DFT results

hexagonal sodium tin arsenide (NaSnAs) (P6_3mc) | rev-vdW-DF2 | unit cell volume 165.2 Å³ | number of formula units Z 2
cubic TiTaWMo intermetallic (F-43m) | r2SCAN | unit cell volume (16 atoms) 260.5 Å³
cubic Ti (Im-3m) | r2SCAN | cell volume V 34.43 Å³ | number of atoms in the cell 2
monoclinic HfMnAu6 intermetallic (C2/m) | r2SCAN | volume of the unit cell 280.5 Å³ | number of formula units Z 2
HfTiAu2 (P4mm) | r²SCAN+SOC | volume of the unit cell 71.84 Å³ | number of formula units Z 1
orthorhombic PdFeCo6 intermetallic (Cmmm) | HSE03 | volume of the conventional unit cell 200.5 Å³ | number of atoms in the cell 16 | volume per atom 12.53 Å³
trigonal Al6As5P (P31m) | PBE | unit cell volume (Z = 1) 276.3 Å³ | volume per atom 23.03 Å³
InGaNSb (R3m) | MACE-MPA-0 (machine-learned potential) | volume of the unit cell (hexagonal axes, Z = 3) 266.7 Å³
cubic Ta3Fe intermetallic (Pm-3n) | r²SCAN+rVV10 | volume of the conventional unit cell 127.5 Å³ | number of formula units Z 2 | volume per atom 15.94 Å³
WAl2Cu (P4/mmm) | LDA | cell volume V 54.77 Å³ | number of formula units Z 1
monoclinic ruthenium osmium phosphide (RuOs3P8) (P2/m) | r2SCAN | unit cell volume 176.9 Å³ | number of atoms in the cell 12 | volume per atom 14.74 Å³
triclinic ClF2 (P-1) | r²SCAN+rVV10 | unit cell volume 197.0 Å³ | number of formula units Z 4
tetragonal mercury zinc telluride (HgZnTe2) (P-4m2) | PBE | unit cell volume 131.1 Å³ | number of formula units Z 1
beta-cristobalite SiO2 (I-42d) | PBE | unit cell volume 186.4 Å³ | number of atoms in the cell 12 | volume per atom 15.53 Å³
Ac4Se3STe2 (Cm) | HSE06 | volume of the unit cell 703.1 Å³ | number of formula units Z 2 | volume per atom 35.15 Å³
tetragonal tantalum tungsten carbide (Ta2W5C2) (I4/mmm) | r2SCAN | unit cell volume (Z = 2) 250.6 Å³ | volume per atom 13.92 Å³